DFT results

Li2Ni5TiO8 in Immm was studied in r²SCAN, Reuss's bound at 300 K, where its bulk modulus (Reuss bound) at 300 K calculated with r²SCAN equals 163.7 GPa.